Simulation summary

ordered BaAuAs0.5P0.5 [P-6m2] / r2SCAN+rVV10 / CIE L* 72 / a* value -6 / CIELAB b* 7 / CIELAB chroma C* 9
La3Pt8Bi [R3m] / r²SCAN / CIE L* 78 / a* value 0.00 / CIELAB b* -1 / CIELAB chroma C* 1